First-principles data

hexagonal B2Nb4PSn (P-6m2) | r²SCAN (remark: metallic, and in good metals electrons carry most of the heat) | electronic contribution to the thermal conductivity at 300 K (Wiedemann–Franz law): 29 W m-1 K-1 | B/G: 1.61 | longitudinal sound velocity: 6.72 km/s | transverse speed of sound: 3.92 km/s | Debye sound velocity v_D: 4.35 km/s | Θ_D: 521 K | κ_L,min: 1.3 W m-1 K-1
tetragonal CaIr4Si3 (P4/mmm) | r²SCAN (remark: metallic, and in good metals electrons carry most of the heat) | electronic contribution to the thermal conductivity at 300 K (Wiedemann–Franz law): 62 W m-1 K-1 | B/G: 2.07 | longitudinal sound velocity: 5.10 km/s | transverse speed of sound: 2.76 km/s | Debye sound velocity v_D: 3.08 km/s | Θ_D: 365 K | κ_L,min: 0.94 W m-1 K-1
B27-titanium monoboride | r²SCAN (remark: metallic, and in good metals electrons carry most of the heat) | electronic contribution to the thermal conductivity at 300 K (Wiedemann–Franz law): 46 W m-1 K-1 | B/G: 1.07 | longitudinal sound velocity: 10.3 km/s | transverse speed of sound: 6.63 km/s | Debye sound velocity v_D: 7.28 km/s | Θ_D: 986 K | κ_L,min: 2.7 W m-1 K-1; vs experiment: Debye temperature 662 K (calorimetric, traces of TiB2, low-temperature specific heat)
WNiP2 (P63/mmc) | r²SCAN (remark: metallic, and in good metals electrons carry most of the heat) | electronic contribution to the thermal conductivity at 300 K (Wiedemann–Franz law): 32 W m-1 K-1 | B/G: 1.69 | longitudinal sound velocity: 6.25 km/s | transverse speed of sound: 3.60 km/s | Debye sound velocity v_D: 3.99 km/s | Θ_D: 500 K | κ_L,min: 1.3 W m-1 K-1
hexagonal C2GaPTa4 (P-6m2) | r²SCAN (remark: metallic, and in good metals electrons carry most of the heat) | electronic contribution to the thermal conductivity at 300 K (Wiedemann–Franz law): 35 W m-1 K-1 | B/G: 1.67 | longitudinal sound velocity: 5.61 km/s | transverse speed of sound: 3.24 km/s | Debye sound velocity v_D: 3.59 km/s | Θ_D: 445 K | κ_L,min: 1.2 W m-1 K-1
orthorhombic B4HoV (Pbam) | r²SCAN (remark: metallic, and in good metals electrons carry most of the heat) | electronic contribution to the thermal conductivity (WF law, PBEsol, 300 K): 18 W m-1 K-1 | B/G: 1.05 | longitudinal sound velocity: 8.27 km/s | transverse speed of sound: 5.36 km/s | Debye sound velocity v_D: 5.88 km/s | Θ_D: 815 K | κ_L,min: 2.3 W m-1 K-1
rhombohedral Ag2AuMg4 (R-3m) | r²SCAN (remark: metallic, and in good metals electrons carry most of the heat) | electronic contribution to the thermal conductivity at 300 K (Wiedemann–Franz law): 110 W m-1 K-1 | B/G: 1.91 | longitudinal sound velocity: 4.09 km/s | transverse speed of sound: 2.27 km/s | Debye sound velocity v_D: 2.53 km/s | Θ_D: 279 K | κ_L,min: 0.66 W m-1 K-1
tetragonal Al3BaZn (I4mm) | r²SCAN (remark: metallic, and in good metals electrons carry most of the heat) | electronic contribution to the thermal conductivity at 300 K (Wiedemann–Franz law): 32 W m-1 K-1 | B/G: 1.42 | longitudinal sound velocity: 5.08 km/s | transverse speed of sound: 3.06 km/s | Debye sound velocity v_D: 3.39 km/s | Θ_D: 356 K | κ_L,min: 0.78 W m-1 K-1
hexagonal InN2Ti3 (P63/mmc) | r²SCAN (remark: metallic, and in good metals electrons carry most of the heat) | electronic contribution to the thermal conductivity at 300 K (Wiedemann–Franz law): 8.8 W m-1 K-1 | B/G: 1.50 | longitudinal sound velocity: 7.35 km/s | transverse speed of sound: 4.36 km/s | Debye sound velocity v_D: 4.83 km/s | Θ_D: 617 K | κ_L,min: 1.6 W m-1 K-1
tetragonal CuZr3 (P4/mmm), for T = 300 K | r²SCAN (remark: metallic, and in good metals electrons carry most of the heat; the lattice part leaves out scattering by electrons, so may be too high) | electronic contribution to the thermal conductivity at 300 K (Wiedemann–Franz law): 16 W m-1 K-1 | κ_L: 3.3 W m-1 K-1 | monoisotopic lattice thermal conductivity: 3.4 W m-1 K-1 | lattice thermal conductivity at a grain size of 100 nm: 2.8 W m-1 K-1 | lattice heat diffusivity: 1.7 mm²/s | constant-volume volumetric heat capacity ρc_v: 1.97 MJ/(m³ K) | heat-capacity-weighted anharmonic phonon linewidth as a percentage of frequency: 4.2
cubic osmium(IV) oxide (OsO2) (Pa-3) | r²SCAN (remark: metallic, and in good metals electrons carry most of the heat) | electronic contribution to the thermal conductivity at 300 K (Wiedemann–Franz law): 34 W m-1 K-1 | B/G: 2.00 | longitudinal sound velocity: 6.69 km/s | transverse speed of sound: 3.66 km/s | Debye sound velocity v_D: 4.08 km/s | Θ_D: 570 K | κ_L,min: 1.7 W m-1 K-1
Ta3Ru (Immm) | r²SCAN (remark: metallic, and in good metals electrons carry most of the heat) | electronic contribution to the thermal conductivity at 300 K (Wiedemann–Franz law): 66 W m-1 K-1 | B/G: 2.52 | longitudinal sound velocity: 4.78 km/s | transverse speed of sound: 2.43 km/s | Debye sound velocity v_D: 2.73 km/s | Θ_D: 317 K | κ_L,min: 0.82 W m-1 K-1